First-principles data

Crystal; Symmetry; Functional; Result
BiCuTi; Pmma; r²SCAN+rVV10; "energy above the convex hull 83 meV atom⁻¹; cohesive energy (E_coh) 3.96 eV per atom; DOS at the Fermi level 0.53 per eV per atom; bare electronic specific heat coefficient γ 3.75 mJ/(mol K²); density ρ 8.57 g cm⁻³; ΔHf (incl. SOC) -0.076 eV per atom"
Co2Nb9S6; P-62m; DFT (r2SCAN); "energy above the convex hull 0.0 meV atom⁻¹; cohesive energy (E_coh) 5.88 eV per atom; DOS at the Fermi level 0.35 per eV per atom; bare electronic specific heat coefficient γ 14.1 mJ/(mol K²); density ρ 6.14 g cm⁻³"
Mg2Au8In; Immm; DFT (r2SCAN); "energy above the convex hull 51 meV atom⁻¹; cohesive energy (E_coh) 3.32 eV per atom; DOS at the Fermi level 0.26 per eV per atom; bare electronic specific heat coefficient γ 6.8 mJ/(mol K²); density ρ 14.39 g cm⁻³; ΔHf (incl. SOC) -0.301 eV per atom"
AgBi2Ca3Sn3; P-62m; r²SCAN+rVV10; "energy above the convex hull 64 meV atom⁻¹; cohesive energy (E_coh) 3.36 eV per atom; DOS at the Fermi level 0.44 per eV per atom; bare electronic specific heat coefficient γ 9.36 mJ/(mol K²); density ρ 6.57 g cm⁻³; ΔHf (incl. SOC) -0.545 eV per atom"
Li8PbSn2; R-3m; DFT (r2SCAN); "energy above the convex hull 0.0 meV atom⁻¹; cohesive energy (E_coh) 2.42 eV per atom; DOS at the Fermi level 0.18 per eV per atom; bare electronic specific heat coefficient γ 4.7 mJ/(mol K²); density ρ 4.14 g cm⁻³; ΔHf (incl. SOC) -0.432 eV per atom"
Mg2InSb2; P-3m1; r²SCAN+rVV10; "energy above the convex hull 94 meV atom⁻¹; cohesive energy (E_coh) 2.66 eV per atom; DOS at the Fermi level 0.32 per eV per atom; bare electronic specific heat coefficient γ 3.80 mJ/(mol K²); density ρ 4.89 g cm⁻³; ΔHf (incl. SOC) -0.288 eV per atom"
Rh6Sn23Y7; P-3m1; DFT (r2SCAN); "energy above the convex hull 0.0 meV atom⁻¹; cohesive energy (E_coh) 4.40 eV per atom; DOS at the Fermi level 0.20 per eV per atom; bare electronic specific heat coefficient γ 16.9 mJ/(mol K²); density ρ 7.88 g cm⁻³; ΔHf (incl. SOC) -0.611 eV per atom"
InPt2Sb; Pbcm; DFT (r2SCAN); "energy above the convex hull 7 meV atom⁻¹; cohesive energy (E_coh) 4.64 eV per atom; DOS at the Fermi level 0.38 per eV per atom; bare electronic specific heat coefficient γ 3.60 mJ/(mol K²); density ρ 12.73 g cm⁻³; ΔHf (incl. SOC) -0.529 eV per atom"